Computed values

With HSE06 hybrid DFT, we obtain for the (001) facet of MgHg4Te5 [#119] (a half-occupied layer of Hg termination above Te, Hg, Te, Hg, Te and Mg, from the bulk band edges) a valence band maximum below the vacuum level of 5.19 eV.